First-principles data

TiHfGeSi<sub>3</sub> (space group C2)
functional: PET-OMat-S (machine-learned potential)
unit cell volume: 188.9 Å³
number of atoms in the cell: 12

MgB<sub>2</sub>O<sub>4</sub> (space group Pbcn)
functional: DFT-r2SCAN
cell volume V: 271.9 Å³
number of atoms in the cell: 28
volume per atom: 9.710 Å³

TlPt3O6 (space group Cmmm)
functional: DFT-PBEsol
unit cell volume: 243.6 Å³
number of formula units Z: 2
volume per atom: 12.18 Å³

Zn<sub>2</sub>RbBO<sub>3</sub>Cl<sub>2</sub> (space group R32)
functional: r²SCAN+D4
cell volume (hexagonal axes): 579.4 Å³
number of formula units Z: 3

Li<sub>3</sub>Si (space group Immm)
functional: optPBE-vdW
cell volume V (8 atoms): 116.9 Å³

B<sub>2</sub>AsBi (space group P-4m2)
functional: PET-MAD-S 1.6 (machine-learned potential)
unit cell volume (Z = 1): 67.71 Å³

AlZnCsSe<sub>3</sub> (space group C222<sub>1</sub>)
functional: DFT-r2SCAN
unit cell volume (24 atoms): 744.5 Å³

hcp Zn (space group P6<sub>3</sub>/mmc)
functional: DFT-PBEsol
cell volume (2 atoms): 27.86 Å³
volume per atom: 13.93 Å³